Computed values

We ran DFT-PBE on Na₃Be₄As₄ (space group P-6m2) and found that its magnetic moment is 0.00 μB per atom.

We ran DFT-PBE on LaPt2 (space group Cmmm) and found that its magnetic moment is 0.00 μB per atom.